{"formula": "CsCd4P3", "sg": "P4/mmm, no. 123", "xc": "r2SCAN", "volume of the unit cell [Å³]": 211.0, "number of formula units Z": 1}
{"formula": "Te3MoO12", "sg": "Im-3m, no. 229", "xc": "PBEsol", "remark": "doubtful", "volume of the unit cell [Å³]": 432.3, "number of atoms in the cell": 32, "volume per atom [Å³]": 13.51}
{"formula": "GaSiAsO5", "sg": "P1, no. 1", "xc": "r2SCAN+rVV10", "volume of the unit cell [Å³]": 416.0, "number of atoms in the cell": 32}
{"formula": "Zr2Ti2Fe2As3", "sg": "Ima2, no. 46", "xc": "r2SCAN", "volume of the unit cell [Å³]": 555.1, "number of formula units Z": 4, "volume per atom [Å³]": 15.42}